With MS2, we obtain for InO [I4/mmm] a unit cell volume of 145.6 Å³, a number of formula units Z of 4 and a volume per atom of 18.21 Å³. Calculations on Cs2ThF6 [P-3, trigonal] with DFT-r2SCAN yield a volume of the unit cell of 194.6 Å³, a number of atoms in the cell of 9 and a volume per atom of 21.62 Å³. With DFT-PBE, we obtain for NiCl [Fm-3m, cubic] a unit-cell volume of 123.8 Å³, a number of atoms in the cell of 8 and a volume per atom of 15.47 Å³. Calculations on Cd2HgTe3 [Imm2, orthorhombic] with Stillinger-Weber (force field) yield a unit-cell volume of 406.4 Å³ and a number of atoms in the cell of 12. With r²SCAN+rVV10, we obtain for La2C3 [C2/m] a unit cell volume of 166.9 Å³ and a number of atoms in the cell of 10. With BEEF-vdW, we obtain for Hf4N2AsTe [P-6m2, hexagonal] a unit cell volume of 130.5 Å³, a number of formula units Z of 1 and a volume per atom of 16.32 Å³. Calculations on NaAlGe5 [P1, triclinic] with r²SCAN+rVV10 yield a volume of the unit cell of 157.9 Å³ and a number of formula units Z of 1. With DFT-PBEsol, we obtain for β-WP2 a conventional cell volume (Z = 4) of 173.7 Å³ and a volume per atom of 14.48 Å³. Calculations on KLaTe2 [R-3m] with r²SCAN+rVV10 yield a unit cell volume (hexagonal axes) of 460.4 Å³ and a number of atoms in the cell of 12. With PET-MAD-S 1.6 (machine-learned potential), we obtain for rhombohedral double perovskite Ba2BiTaO6 a unit-cell volume (hexagonal axes, 30 atoms) of 472.5 Å³. With r²SCAN+rVV10, we obtain for C15 TaCo2 a volume of the unit cell of 305.2 Å³ and a number of formula units Z of 8. With r²SCAN+rVV10, we obtain for HfI3 [P63/mcm, hexagonal] a unit cell volume of 296.7 Å³ and a number of atoms in the cell of 8.